4H-SiC (space group P63mc), started as P63mc (form 2)
functional: MS-B86bl
energy relative to the R3m phase: -0.22 meV per atom